First-principles data

the Mg-La-Y compound Mg4LaY in F-43m, #216 (under biaxial strain of -4.5% in the (110) plane, other dimensions fixed) was studied in PET-MAD-S 1.6 (machine-learned potential), where its lowest optical phonon at the zone centre (negative if imaginary) equals 91.13 cm⁻¹.
Within DFT-PBEsol, TiNbAl2 in Fm-3m is found to have a lowest optical phonon at the zone centre (negative if imaginary) of 155.6 cm⁻¹.
Within hybrid DFT (HSE06), Ge1 Te4 Zn2 in I-42m, #121 (under uniaxial strain of -0.75% in the [100] direction) is found to have a lowest optical phonon at the zone centre (negative if imaginary) of 55.78 cm⁻¹.
Within rVV10, SrMnAs in P4/nmm (remark: not the ground state) is found to have a lowest optical phonon at the zone centre (negative if imaginary) of 77.04 cm⁻¹.
Within MACE-MPA-0 (machine-learned potential), C2 Ge2 Ti3 V1 in P3m1, #156 is found to have a lowest optical phonon at the zone centre (negative if imaginary) of 89.49 cm⁻¹.
Within DFT-PBEsol, the Ta-Nb-Ni compound TaNb3Ni2 in Fmm2, #42 is found to have a lowest optical phonon at the zone centre (negative if imaginary) of 87.53 cm⁻¹.
Within SevenNet-0 (machine-learned potential), ZrIrCu in Cmcm (at 5 GPa) is found to have a lowest optical phonon at the zone centre (negative if imaginary) of 50.49 cm⁻¹.
Within DFT (r2SCAN), vanadium tetraphosphide in C2/c, #15 is found to have a lowest optical phonon at the zone centre (negative if imaginary) of 163.2 cm⁻¹.
Al1 As2 In3 Sb2 in Cmm2, #35 was studied in BEEF-vdW, where its lowest optical phonon at the zone centre (negative if imaginary) equals 41.27 cm⁻¹.
the La-Pd-Zn compound La2PdZn in P21/m, #11 was studied in PET-MAD-S 1.6 (machine-learned potential) (remark: doubtful: it relaxed to a cell whose proportions differ from the given one's by over 8%), where its lowest optical phonon at the zone centre (negative if imaginary) equals 52.66 cm⁻¹.
CdZn6Se7 (cadmium zinc selenide) in R3m, #160 was studied in DFT-PBEsol, where its lowest optical phonon at the zone centre (negative if imaginary) equals 25.36 cm⁻¹.
Within DFT-PBEsol, Br6 P1 Rb1 in C2/m, #12 is found to have a lowest optical phonon at the zone centre (negative if imaginary) of 29.30 cm⁻¹.